Computed values

Mg6GaAl (space group Amm2) was studied in r2SCAN meta-GGA, where its real dielectric function ε_1(633 nm) equals -36 and its ε″(633 nm) equals 18. WPd12Ga3 (space group P4/mmm) was studied in r2SCAN meta-GGA, where its N(E_F) equals 0.48 per eV per atom. Na₃Cr₂PaTe₆ (space group C2/m) was studied in r2SCAN+rVV10, where its shortest Cr–Te distance equals 2.86 Å, its shortest Pa–Te distance equals 3.03 Å and its shortest Na–Te distance equals 3.10 Å. Within r2SCAN meta-GGA, V₄FeNi₅ (space group P4/mmm) is found to have a net magnetic moment μ of 0.0 μB/atom. Within r2SCAN+rVV10, C₆H₁₂BNO₆ (space group C222₁) is found to have a N NQCC (absolute value) of 0.079 MHz and a highest pure quadrupole resonance frequency of nitrogen of 0.079 MHz. FeAu7 (space group Fm-3m) was studied in DFT (PBEsol) (remark: not the ground state), where its net magnetic moment μ equals 0.4 μB/atom. YScAl (space group P-62m) was studied in r2SCAN meta-GGA, where its perceptual lightness L* equals 77, its a* coordinate in CIELAB color space equals 3, its CIE 1976 b* coordinate equals 10 and its CIELAB chroma C* equals 10. Within r2SCAN meta-GGA, Ti₆PdZn (space group Pm-3) is found to have a volume of 16 Å³/atom.